Crystal & Space group & Functional & Total magnetic moment [μB per formula unit] \\
\hline
NaCeSn & P63/mmc & DFT-r2SCAN & 0.00 \\